{"compound": "Co2ThPaO8", "space_group": "I-4m2", "method": "HSE", "largest sphere-integrated Co moment magnitude [μB]": 3.09, "largest sphere-integrated O moment magnitude [μB]": 0.34}
{"compound": "KNiCoCl6", "space_group": "P312", "method": "HSE", "largest sphere-integrated Ni moment magnitude [μB]": 1.69}
{"compound": "Rb2MgZn3F12", "space_group": "R-3m", "method": "HSE", "largest sphere-integrated Zn moment magnitude [μB]": 0.20, "largest sphere-integrated F moment magnitude [μB]": 0.14}
{"compound": "K2Mn(CO3)2", "space_group": "R-3m", "method": "HSE", "largest sphere-integrated Mn moment magnitude [μB]": 4.31}
{"compound": "NaCe2TaO6", "space_group": "P2_1/c", "method": "HSE", "largest sphere-integrated Ce moment magnitude [μB]": 0.94}
{"compound": "CaInVF6", "space_group": "P312", "method": "HSE", "largest sphere-integrated V moment magnitude [μB]": 1.55}
{"compound": "LiTlOs2O8", "space_group": "C2/m", "method": "HSE", "largest sphere-integrated Os moment magnitude [μB]": 0.31}
{"compound": "Y2CrVO8", "space_group": "F222", "method": "HSE", "largest sphere-integrated Cr moment magnitude [μB]": 0.78}